Computed values

With DFT (r2SCAN), we obtain for Cs₂La₂Ti₃O₁₀ (Fmm2) a distance to the next valence band of 0.00 eV. With r²SCAN+rVV10, we obtain for CsKTlCl3 (P21/m) a distance to the next valence band of 0.00 eV. With DFT (r2SCAN), we obtain for SrTiSi3O9 (P-6c2) a distance to the next valence band of 0.12 eV. With DFT (r2SCAN), we obtain for Li₅NpO₆ (C2/m) a distance to the next valence band of 0.24 eV.